Computed values

According to LDA, intermetallic RuCu₃ [No. 139] has a cell volume of 93.43 Å³, a number of atoms in the cell of 8 and a volume per atom of 11.68 Å³. At the PET-OMat-S (machine-learned potential) level, GeSnO₂ [No. 99] shows a cell volume of 65.93 Å³ and a number of formula units Z of 1. At the r2SCAN+rVV10 level, CsPrZnTe₃ (cesium praseodymium zinc telluride) [No. 63] shows a cell volume (Z = 4) of 903.6 Å³. At the r2SCAN level, intermetallic CoBe₄ [No. 164] shows a cell volume of 43.90 Å³, a number of formula units Z of 1 and a volume per atom of 8.780 Å³. At the PBEsol level, TlBa₂SbO₆ [No. 87] shows a cell volume of 296.3 Å³ and a number of formula units Z of 2. At the AM05 level, BaLaZn₂Si₂ (barium lanthanum zinc silicide) [No. 164] shows a cell volume of 142.6 Å³ and a number of formula units Z of 1. According to r2SCAN+SOC, intermetallic W₂IrCo [No. 123] has a cell volume (Z = 1) of 55.62 Å³. According to PBE, α-elemental iron has a cell volume (2 atoms) of 22.69 Å³.